When CsInSe2 [Immm] is calculated with r2SCANh, the conventional cell volume is 629.4 Å³ and the number of formula units Z is 4.